FeIr₂Al₃ (P4/mmm)
functional: DFT (LDA)
total spin moment: 0.00 μB per formula unit